{"formula": "BaOsB", "sg": "#129", "xc": "vdW-DF3-opt2", "unit cell volume [Å³]": 155.0, "number of formula units Z": 2}
{"formula": "GeSi3C3Sn", "sg": "R3m", "xc": "GGA-PBEsol", "unit cell volume (hexagonal axes, Z = 3) [Å³]": 331.9, "volume per atom [Å³]": 13.83}
{"formula": "K3MgZn2As3O12", "sg": "#5", "xc": "HSE", "volume of the conventional unit cell (42 atoms) [Å³]": 737.8}
{"formula": "LaAlSeS", "sg": "#6", "xc": "r²SCAN", "unit-cell volume (4 atoms) [Å³]": 95.65, "volume per atom [Å³]": 23.91}
{"formula": "PdHfF6", "sg": "R-3", "xc": "r²SCAN+rVV10", "cell volume V (hexagonal axes, Z = 3) [Å³]": 338.6}
{"formula": "La6TcCo", "sg": "#162", "xc": "r²SCAN+rVV10", "cell volume V (Z = 1) [Å³]": 248.5}
{"formula": "As16S17", "sg": "P1", "xc": "r²SCAN", "unit cell volume [Å³]": 944.5, "number of atoms in the cell": 33}
{"formula": "Ni3CuAl4", "sg": "#123", "xc": "GGA-PBEsol", "cell volume [Å³]": 95.93, "number of formula units Z": 1, "volume per atom [Å³]": 11.99}
{"formula": "B2Ga2Al3As7", "sg": "#160", "xc": "PET-OMat-S (machine-learned potential)", "unit cell volume (hexagonal axes, 42 atoms) [Å³]": 876.9}
{"formula": "BaSrPt", "sg": "P4/nmm", "xc": "GGA-PBEsol", "unit cell volume (6 atoms) [Å³]": 197.2}
{"formula": "NiSO4", "sg": "#63", "xc": "PET-OMat-S (machine-learned potential)", "conventional cell volume [Å³]": 266.6, "number of atoms in the cell": 24, "volume per atom [Å³]": 11.11}
{"formula": "NbCrSi", "sg": "#189", "xc": "r²SCAN", "unit cell volume [Å³]": 132.0, "number of atoms in the cell": 9, "volume per atom [Å³]": 14.67}
{"formula": "Ba2Sr6Mg", "sg": "P-6m2", "xc": "r²SCAN", "unit-cell volume [Å³]": 499.3, "number of atoms in the cell": 9, "volume per atom [Å³]": 55.48}
{"formula": "Ca4Rh7As6", "sg": "Im-3m", "xc": "r²SCAN", "volume of the unit cell [Å³]": 580.7, "number of formula units Z": 2, "volume per atom [Å³]": 17.08}
{"formula": "Ba3MoO6", "sg": "#148", "xc": "r²SCAN", "unit cell volume (hexagonal axes, 60 atoms) [Å³]": 1103}
{"formula": "Cd3InAlO6", "sg": "#160", "xc": "r²SCAN", "volume of the unit cell (hexagonal axes, Z = 3) [Å³]": 450.8}